First-principles data

According to DFT-r2SCAN, Ba6 Bi2 O11 in P1, No. 1 has an energy required to liberate one O₂ molecule of 3.14 eV per molecule and a relative mass loss Δm/m0 for the first O₂ release step of 2.3 %.